Computed values

## Pb6SeSTe4 (Cmmm)
MACE-MPA-0 (machine-learned potential) results
elastic Debye temperature: 164.2 K

## BaMg2Al2 (I4/mmm)
r2SCAN results
share of sunlight that a flat surface absorbs: 42 %
plasmonic quality −ε1/ε2 at 555 nm: 0.31
reflectance at 555 nm: 53 %
transmittance of daylight through a film 10 nm thick: 31 %
contrast of the reflectance between polarisations at 555 nm: 4 points
ratio of the second-greatest to the greatest of the three principal plasma energies: 0.78

## CaPbGe2Cl14 (0001) (P-31c)
r2SCAN+rVV10 results
surface semilocal ionisation energy: 8.40 eV
surface semilocal electron affinity: 6.22 eV

## Zr3Te (I-4)
PBEsol results
density: 7.52 g/cm³
states at Fermi level: 0.79 per eV per atom